crystal  symmetry  method  result
Al6N5P  No. 8  PBEsol  cell volume (24 atoms) 282.1 Å³
TlI2  No. 2  r2SCAN+rVV10  unit cell volume 497.3 Å³; number of formula units Z 4; volume per atom 41.44 Å³
SrSi4O9  No. 5  HISS  conventional cell volume (28 atoms) 302.4 Å³
lithium magnesium nitride  No. 82  r2SCAN  unit cell volume (Z = 10) 309.9 Å³; volume per atom 10.33 Å³
Sr2Zn  No. 139  r2SCAN  cell volume V (6 atoms) 224.5 Å³; volume per atom 37.41 Å³
NbVW4  No. 123  r2SCAN  cell volume V (Z = 1) 94.26 Å³
Hf2CoSb  No. 11  PET-OMat-S (machine-learned potential)  volume of the unit cell (8 atoms) 156.0 Å³
Be2TeSe  No. 33  r2SCAN+rVV10  cell volume V (16 atoms) 314.1 Å³
Hf3TaC  No. 221  HSE06  volume of the conventional unit cell (5 atoms) 91.21 Å³; volume per atom 18.24 Å³
Sr2ZnSi  No. 38  HSEsol  unit-cell volume (8 atoms) 233.8 Å³
SnGeO2  No. 129  LDA  unit cell volume 117.3 Å³; number of formula units Z 2; volume per atom 14.66 Å³
LiSrGaN2  P-1  r2SCAN  unit cell volume (20 atoms) 260.8 Å³